DFT-PBE run on monoclinic K₂H₄PN [Pm, #6] (remark: doubtful: the cell and its end members may not have kept one structure) finished: E_mix (ref. KH₂N and KH₂P, both P21/m) = 8.656 meV atom⁻¹